DFT results

| Crystal | Symmetry | Functional | Result |
|---|---|---|---|
| EuBe13 | Fm-3c | r²SCAN | zz component of the Eu electric-field-gradient tensor in its principal axis system 0.00 ×10²¹ V/m² |
| SrAg6In4 | P-6 | r²SCAN | zz component of the Sr electric-field-gradient tensor in its principal axis system 0.07 ×10²¹ V/m²; quadrupole asymmetry parameter for strontium 0.00; Sr NQCC (absolute value) 0.547 MHz; Sr NQR frequency ν_NQR (highest line) 0.091 MHz |
| La2Ir2Al | Cmce | r²SCAN | zz component of the La electric-field-gradient tensor in its principal axis system -9.71 ×10²¹ V/m²; quadrupole asymmetry parameter for lanthanum 0.25; La NQCC (absolute value) 48.4 MHz; La NQR frequency ν_NQR (highest line) 10.3 MHz; zz component of the Al electric-field-gradient tensor in its principal axis system 4.20 ×10²¹ V/m²; quadrupole asymmetry parameter for aluminum 0.50 |
| MgInSn3 | Ama2 | r²SCAN | zz component of the Mg electric-field-gradient tensor in its principal axis system -1.48 ×10²¹ V/m²; quadrupole asymmetry parameter for magnesium 0.92; Mg NQCC (absolute value) 7.14 MHz; Mg NQR frequency ν_NQR (highest line) 1.91 MHz; zz component of the In electric-field-gradient tensor in its principal axis system 8.45 ×10²¹ V/m²; quadrupole asymmetry parameter for indium 0.10 |
| Pt2Zn3Sn2 | P6_3/mmc | r²SCAN | zz component of the Sn electric-field-gradient tensor in its principal axis system -1.90 ×10²¹ V/m²; quadrupole asymmetry parameter for tin 0.00 |
| ZrTa2B6 | P6/mmm | r²SCAN | zz component of the Zr electric-field-gradient tensor in its principal axis system 3.14 ×10²¹ V/m²; quadrupole asymmetry parameter for zirconium 0.00; Zr NQCC (absolute value) 13.4 MHz; Zr NQR frequency ν_NQR (highest line) 4.01 MHz; zz component of the Ta electric-field-gradient tensor in its principal axis system 11.7 ×10²¹ V/m²; quadrupole asymmetry parameter for tantalum 0.00 |
| La6Bi3SbTe2 | C2/m | r2SCAN+rVV10 | zz component of the Sb electric-field-gradient tensor in its principal axis system 1.52 ×10²¹ V/m²; quadrupole asymmetry parameter for antimony 0.81; Sb NQCC (absolute value) 19.9 MHz; Sb NQR frequency ν_NQR (highest line) 5.44 MHz; zz component of the Te electric-field-gradient tensor in its principal axis system -1.58 ×10²¹ V/m²; quadrupole asymmetry parameter for tellurium 0.50 |
| LaSc2Zr | Pmmm | r²SCAN | zz component of the La electric-field-gradient tensor in its principal axis system 10.9 ×10²¹ V/m²; quadrupole asymmetry parameter for lanthanum 0.09; La NQCC (absolute value) 54.4 MHz; La NQR frequency ν_NQR (highest line) 11.6 MHz; zz component of the Sc electric-field-gradient tensor in its principal axis system -1.33 ×10²¹ V/m²; quadrupole asymmetry parameter for scandium 0.28 |
| Sc2AlSi | Amm2 | r²SCAN | zz component of the Al electric-field-gradient tensor in its principal axis system 1.10 ×10²¹ V/m²; quadrupole asymmetry parameter for aluminum 0.17; Al NQCC (absolute value) 3.89 MHz; Al NQR frequency ν_NQR (highest line) 1.16 MHz; zz component of the Si electric-field-gradient tensor in its principal axis system -0.80 ×10²¹ V/m²; quadrupole asymmetry parameter for silicon 0.48 |
| NiRh3B2 | C2/m | r²SCAN | zz component of the Ni electric-field-gradient tensor in its principal axis system -4.47 ×10²¹ V/m²; quadrupole asymmetry parameter for nickel 0.00; Ni NQCC (absolute value) 17.5 MHz; Ni NQR frequency ν_NQR (highest line) 8.75 MHz |
| La8NiGa2 | C2/m | r²SCAN | zz component of the Ni electric-field-gradient tensor in its principal axis system -1.63 ×10²¹ V/m²; quadrupole asymmetry parameter for nickel 0.24; Ni NQCC (absolute value) 6.39 MHz; Ni NQR frequency ν_NQR (highest line) 3.22 MHz; zz component of the Ga electric-field-gradient tensor in its principal axis system -3.15 ×10²¹ V/m²; quadrupole asymmetry parameter for gallium 0.83 |
| NiSnTeO6 | P-31c | r2SCAN+U | zz component of the Ni electric-field-gradient tensor in its principal axis system -0.32 ×10²¹ V/m²; quadrupole asymmetry parameter for nickel 0.00; Ni NQCC (absolute value) 1.27 MHz; Ni NQR frequency ν_NQR (highest line) 0.636 MHz; zz component of the Sn electric-field-gradient tensor in its principal axis system 7.97 ×10²¹ V/m²; quadrupole asymmetry parameter for tin 0.00 |